First-principles data

lithium magnesium vanadium oxide LiMgVO4 (space group Cmcm, no. 63), hole carriers by r²SCAN+SOC -> Seebeck coefficient S at T = 900 K and doping concentration 1e+18 cm⁻³ 793 μV/K, Seebeck coefficient S at T = 900 K and doping concentration 1e+19 cm⁻³ 595 μV/K, Seebeck coefficient S at T = 900 K and doping concentration 1e+20 cm⁻³ 398 μV/K, Seebeck coefficient S at T = 900 K and doping concentration 1e+21 cm⁻³ 212 μV/K
Hf4IrBi2 intermetallic (space group I4/mcm, no. 140) by r2SCAN -> small-sphere absorption in water over the 400–700 nm range 13 μm²/μm³, small-sphere absorption in water over the 700–1350 nm range 4.8 μm²/μm³
VCoRh2 intermetallic (space group P4/mmm, no. 123) by r²SCAN+SOC -> μ_orb of Co (spins ∥ c) 0.071 μB, orbital moment of V for a-axis magnetisation -0.016 μB, orbital moment of Co for a-axis magnetisation 0.093 μB
Sc4Sb3Se (space group Pmm2, no. 25) by r2SCAN -> bulk modulus B0 72 GPa
hexagonal niobium disilicide by AM05 -> magnetic moment 0.00 μ_B/atom
silver chromium titanium sulfide AgCrTiS4 (space group I212121, no. 24), neutral V_Ag, Ag-rich limit by r2SCAN -> ΔEf 0.64 eV
Ba6BiTe2At3 (space group C2/m, no. 12) by r²SCAN+rVV10 -> D(EF) with spin-orbit interaction 0.43 per eV per atom
IGZO (space group R3m, no. 160), N_O, site at 0 0 0.1, multiplicity 3, Wyckoff letter a by HSE06 -> free-to-bound emission linewidth at room temperature (hole capture in charge state -1) 0.60 eV
NiRh3Ga intermetallic (space group Cmcm, no. 63) by r2SCAN -> Drude plasma energy ħΩ_p 3.65 eV, r.m.s. Fermi speed 2.63 ×10⁵ m/s, product of resistivity and mean free path 10.8 ×10⁻¹⁶ Ω m², lowest free-carrier plasma energy 2.64 eV, largest principal plasma frequency 4.07 eV, resistivity–mean free path product along the best axis 8.61 ×10⁻¹⁶ Ω m²
a-Ta0.73Ti0.19Zr0.08O2.365 by r²SCAN+rVV10 (remark: a learned potential made the glass) -> Cahill–Pohl κ_min at room temperature 0.81 W/(m·K), κ_min (Cahill-Pohl, high-T limit) 0.87 W/(m·K), P-wave velocity VP 4.28 km/s, transverse sound velocity vt 2.29 km/s
MnAg6Pt2 (space group Immm), spins ferromagnetic by PBEsol -> mean atomic volume 15.9 Å3/atom
ZrCoIr2 intermetallic (space group P4/mmm, no. 123) by r2SCAN -> distance between the nearest cobalt and iridium atoms 2.74 Å, distance between the nearest zirconium and iridium atoms 2.74 Å
ordered Sr0.5Ca0.5Te (space group P4/mmm, no. 123) by HSE06 -> theoretical energy band gap 2.37 eV
Rh2AuAl intermetallic (space group P4/mmm, no. 123) by PBEsol -> formation energy from the elements -0.38 eV per atom
Sb2Se (space group P21/m, no. 11) by r²SCAN+rVV10 -> percentage of solar radiation absorbed by an opaque slab 48 %, T_vis of a 10 nm film 16 %, spectral width of the indefinite-permittivity range 0.00 eV, average interband contribution to Im(ε) in the 800–2500 nm range 18
magnesium scandium chromium sulfide MgScCrS4 (space group Imma, no. 74), Zr_Sc, substituted fraction x = 1/4 by r2SCAN (remark: doubtful: the moment doesn't fit the electron count, so bands are partly filled on this k-mesh) -> total spin moment per cell 12.78 μB, largest atomic spin magnetic moment 3.062 μB
cerium rhodium platinum boride Ce2Rh4Pt2B (space group P4/mmm, no. 123) by r2SCAN -> mean atomic volume 15.9 Å3/atom
Zr4Zn3Al intermetallic (space group P4/mmm, no. 123), (110) surface plane, t_film = 10.8 Å by HSE06 (remark: doubtful: it includes the strain energy of another functional's geometry) -> γ_surf 1.75 J/m²
LaNiSi (space group P213) by r2SCAN -> electron occupation of the 5d subshell per lanthanum atom 2.2, barycentre of the filled part of the La 5d band referenced to the Fermi energy -2.46 eV, electron occupation of the 4f subshell per lanthanum atom 0.2, barycentre of the filled part of the La 4f band referenced to the Fermi energy -1.79 eV, electron occupation of the 3d subshell per nickel atom 8.9, barycentre of the filled part of the Ni 3d band referenced to the Fermi energy -2.36 eV
lithium titanium lead oxide LiTiPb2O6 (space group R3, no. 146), +1.5% strain applied along the [1-100] axis by PBEsol -> mean atomic volume 12.6 Å3/atom
TlTeI3 (space group P1, no. 1) by HSE06 -> theoretical energy band gap 2.05 eV
eta-carbide-type Ti3Cu3O, O 1s XPS peak, reference: IrO2, in space group 136 by r2SCAN -> binding energy below the Fermi energy 532.21 eV, BE shift 2.21 eV, initial-state shift 1.61 eV, core-level shift due to final-state effects 0.60 eV
calcium vanadium fluoride CaVF5 (space group C2/c, no. 15) by r²SCAN+U and HSE06 -> frequency of the most intense IR-active phonon 545 cm^-1, intensity of the strongest infrared line 772 km/mol, total intensity of the IR-active modes 2471 km/mol, ωLO,max 706 cm^-1
Zr2AsTe2 (space group R-3m, no. 166) by r²SCAN+D4 -> shear modulus 26 GPa, Young's modulus 63 GPa
actinium platinum gallium silicide Ac2Pt3GaSi4 (space group P-4m2, no. 115) by r2SCAN -> mean Bader atomic volume of actinium 22.7 Å3, mean Bader atomic volume of platinum 24.1 Å3, mean Bader atomic volume of gallium 16.4 Å3, mean Bader atomic volume of silicon 14.7 Å3
Li3CaB6C6 (space group P-31m, no. 162) by r2SCAN -> formation energy from the elements -0.35 eV per atom
MgIrBi intermetallic (space group F-43m, no. 216) by r2SCAN -> Drude plasma energy ħΩ_p 5.66 eV, r.m.s. Fermi speed 6.40 ×10⁵ m/s, product of resistivity and mean free path 10.6 ×10⁻¹⁶ Ω m²
MnGe2 (space group I4/mcm), Sb substituting for Ge, 1 in 16 by PBEsol+DMFT -> largest local d moment surviving at long times in the paramagnet 1.222 μB, largest instantaneous d-electron local moment 2.230 μB
MgAu2ZnGa (space group P3m1) by r2SCAN -> Drude plasma energy ħΩ_p 6.13 eV, r.m.s. Fermi speed 10.8 ×10⁵ m/s, product of resistivity and mean free path 14.6 ×10⁻¹⁶ Ω m², lowest free-carrier plasma energy 6.09 eV, largest principal plasma frequency 6.15 eV, resistivity–mean free path product along the best axis 14.5 ×10⁻¹⁶ Ω m²
CaMgRh2Ge2 (space group P4mm) by r2SCAN -> position of the reflectivity dip 420 nm, reflectivity at the dip wavelength 41 %
bismuth selenide Bi8Se9 (space group R-3m, no. 166) by r²SCAN+rVV10 -> elastic stiffness C11 83.8 GPa, elastic stiffness C12 25.6 GPa, elastic stiffness C13 22.6 GPa, elastic stiffness C33 35.1 GPa, elastic stiffness C44 20.1 GPa, elastic stiffness C14 -10.8 GPa
TlCdCrCl6 (space group P312) by vdW-DF2 (remark: doubtful: it includes the strain energy of another functional's geometry) -> formation energy from the elements -1.40 eV per atom